Computed values

formula & space group & functional & result \\
\hline
ReO3-type WO3 & - & PBE & unit cell volume 56.07 Å³; number of atoms in the cell 4 \\
orthorhombic ZnSnN2 & Pna21 & SevenNet-0+D3(BJ) (machine-learned potential) & unit cell volume 219.8 Å³; number of atoms in the cell 16 \\
tetragonal Ba2InGa3Sn4 & P-4m2 & r2SCAN & cell volume V 283.4 Å³; number of atoms in the cell 10 \\
tetragonal Yb2PdPt5 & I4/mmm & OFR2 & cell volume V (Z = 2) 256.2 Å³; volume per atom 16.01 Å³ \\
rhombohedral B4PAsSb2 & R3m & PET-OMAD-S (machine-learned potential) & cell volume V (hexagonal axes) 363.0 Å³; number of atoms in the cell 24 \\
tetragonal LaRu2Ge2 & I4/mmm & WC & volume of the unit cell (Z = 2) 184.6 Å³ \\
monoclinic InGa2Al3N6 & Cm & MACE-MPA-0 (machine-learned potential) & cell volume 283.3 Å³; number of formula units Z 2 \\
orthorhombic Ga5AlP4As2 & Pmm2 & PET-OMat-S (machine-learned potential) & unit cell volume (Z = 1) 261.4 Å³ \\
Ca3NCl3 & Pm-3m & r2SCAN+rVV10 & unit-cell volume 153.1 Å³; number of atoms in the cell 7; volume per atom 21.87 Å³ \\
triclinic Rb2Sb2Te3S & P1 & r2SCAN+rVV10 & volume of the conventional unit cell 313.0 Å³; number of atoms in the cell 8; volume per atom 39.13 Å³ \\
monoclinic PoTe3Se8 & C2 & HSE06+D3(BJ) & conventional cell volume (Z = 2) 642.8 Å³ \\
rhombohedral Sn3GeO6 & R3 & LDA & unit-cell volume (hexagonal axes, 30 atoms) 464.2 Å³; volume per atom 15.47 Å³ \\
triclinic KAg2SbS3 & P-1 & PBEsol & unit cell volume (Z = 4) 670.9 Å³ \\
trigonal Ge2Au2Te5 & P-3m1 & rev-vdW-DF2 & cell volume 231.5 Å³; number of formula units Z 1 \\
LiAl2TaO6 & R-3 & MACE-MPA-0 (machine-learned potential) & unit-cell volume (hexagonal axes, 30 atoms) 317.9 Å³ \\
hexagonal TiCrP & P-62m & HSEsol & volume of the unit cell 109.1 Å³; number of atoms in the cell 9 \\
monoclinic BaNi2Ga2 & C2/m & PBEsol & volume of the unit cell (Z = 2) 197.8 Å³ \\
Ta2W3Co4 & P-3m1 & HSE06 & unit cell volume 130.8 Å³; number of formula units Z 1 \\
half-Heusler ZrPtSn & - & PBEsol & volume of the conventional unit cell (Z = 4) 254.4 Å³ \\
MgRu2CoC & P4/mmm & PBEsol & unit cell volume (5 atoms) 60.21 Å³ \\
cubic WAl & Fd-3m & AM05 & conventional cell volume (Z = 8) 236.6 Å³; volume per atom 14.79 Å³ \\
monoclinic ScBN2 & C2/m & rev-vdW-DF2 & unit cell volume (Z = 4) 147.1 Å³ \\
tetragonal BaSrBe4N4 & P4/nbm & HSE06 & cell volume V (20 atoms) 250.6 Å³; volume per atom 12.53 Å³ \\
cubic BaFeO3 & - & r2SCAN+rVV10 & unit cell volume 60.50 Å³; number of atoms in the cell 5; volume per atom 12.10 Å³ \\